## trigonal Hf2SnS4Se2 in No. 164
r2SCAN+D3(BJ) results
formation energy: -1.39 eV atom⁻¹

## CeTiSbO6 in P312
r2SCAN+U results
formation energy: -2.90 eV atom⁻¹

## La3Rh6Ir3SiB5 in P-62m
r²SCAN results
formation energy: -0.73 eV atom⁻¹

## tetragonal Pb5SSe3Te in No. 107
PET-OMAD-S (machine-learned potential) results
formation energy: -0.48 eV atom⁻¹

## cubic TaMo2 in No. 227
RPA@r2SCAN results
formation energy: 0.06 eV atom⁻¹

## rhombohedral Y3GaO6 in No. 146
PBEsol results
formation energy: -3.17 eV atom⁻¹

## orthorhombic ordered CuTe0.25Se0.75 in No. 31
r²SCAN results
formation energy: -0.14 eV atom⁻¹

## Sn2Se3 in C2/c
PBEsol results
formation energy: -0.28 eV atom⁻¹

## orthorhombic Cu2Ge2SSe3 in No. 65
vdW-DF-cx results
remark: doubtful: it includes the strain energy of another functional's geometry
formation energy: -0.15 eV atom⁻¹

## orthorhombic AgTe3I in No. 53
r2SCAN+rVV10 results
formation energy: -0.12 eV atom⁻¹

## CsK2In3F12 in R-3m
r²SCAN results
formation energy: -2.89 eV atom⁻¹

## K2UO2F4 in C2/m
r²SCAN results
formation energy: -3.33 eV atom⁻¹

## RbNaFe2Cl8 in C2/m
r2SCAN+U+rVV10 results
formation energy: -1.43 eV atom⁻¹

## monoclinic AlIn3SnO8 in No. 8
PBEsol results
formation energy: -1.86 eV atom⁻¹

## pure-silica zeolite A (SiO2)
r²SCAN results
formation energy: -3.00 eV atom⁻¹
experimental value: SiO2 (low quartz (α-quartz), P3121): formation enthalpy = -910.9 kJ/mol (298 K)

## monoclinic Y2B5 in No. 14
r²SCAN results
formation energy: -0.67 eV atom⁻¹

## In4BiSb3 in P-43m
r2SCAN+rVV10 results
formation energy: -0.16 eV atom⁻¹

## delta-Ni5Ga3
r²SCAN results
formation energy: -0.35 eV atom⁻¹

## orthorhombic Y3Zn3Si in No. 44
r²SCAN results
formation energy: -0.52 eV atom⁻¹

## triclinic ScAs3Se6 in No. 2
r2SCAN+rVV10 results
formation energy: -0.51 eV atom⁻¹

## trigonal HfP2O6F2 in No. 164
rev-vdW-DF2 results
formation energy: -2.89 eV atom⁻¹

## Ge5STe4 in C2/m
PBEsol results
formation energy: -0.10 eV atom⁻¹

## SrMg2Au4Zn in R-3m
r²SCAN results
formation energy: -0.56 eV atom⁻¹

## hexagonal Mg7Si2B10 in No. 187
r²SCAN results
formation energy: -0.11 eV atom⁻¹